RbLaF4 (space group R-3m, #166) by DFT-LDA → volume of the conventional unit cell (hexagonal axes) 318.2 Å³, number of formula units Z 3
YNi2B2C (space group I4/mmm) by r²SCAN → volume of the conventional unit cell 128.9 Å³, number of atoms in the cell 12
pyrite-type ZnSe2 (space group Pa-3) by WC → volume of the conventional unit cell 249.6 Å³, number of formula units Z 4
SrS3 (space group Aea2) by r²SCAN → volume of the conventional unit cell (Z = 4) 402.9 Å³
NaB2F7 (space group P1, #1) by r2SCAN+rVV10 → volume of the conventional unit cell 118.0 Å³, number of atoms in the cell 10, volume per atom 11.80 Å³
PtCuSn2 (space group P-3m1, #164) by r2SCAN+rVV10 → volume of the conventional unit cell (4 atoms) 76.96 Å³, volume per atom 19.24 Å³
Fe8GaGe2 (space group Immm) by r²SCAN → volume of the conventional unit cell (Z = 2) 282.3 Å³
CdSiF6 (space group R-3, #148) by GGA-PBEsol → volume of the conventional unit cell (hexagonal axes, 24 atoms) 302.2 Å³, volume per atom 12.59 Å³
Sn7Ge3Si2 (space group P3m1, #156) by PET-MAD-S 1.6 (machine-learned potential) → volume of the conventional unit cell 353.8 Å³, number of atoms in the cell 12, volume per atom 29.48 Å³
ZrZnBi (space group I4/mmm, #139) by GGA-PBEsol → volume of the conventional unit cell (12 atoms) 263.9 Å³
Sr3CaRh2Ag2N2 (space group Fmmm, #69) by r²SCAN → volume of the conventional unit cell (40 atoms) 858.0 Å³
ε-TaN (space group P-62m, #189) by DFT-LDA → volume of the conventional unit cell 65.52 Å³, number of formula units Z 3, volume per atom 10.92 Å³
Zr4Pt4SnGeSi2 (space group Pm) by r²SCAN → volume of the conventional unit cell 237.6 Å³, number of atoms in the cell 12
FeCo4 (space group I4/mmm, #139) by EAM (force field) → volume of the conventional unit cell 112.4 Å³, number of atoms in the cell 10, volume per atom 11.24 Å³
HfZrTiSe6 (space group Cm) by r2SCAN+rVV10 → volume of the conventional unit cell 438.4 Å³, number of atoms in the cell 18
CsCaCO3F (space group P-6m2) by GGA-PBEsol → volume of the conventional unit cell 111.0 Å³, number of formula units Z 1